Simulation summary

## PbGeSe2 (R-3m)
r2SCAN meta-GGA results
volume of the unit cell (hexagonal axes, Z = 6): 616.8 Å³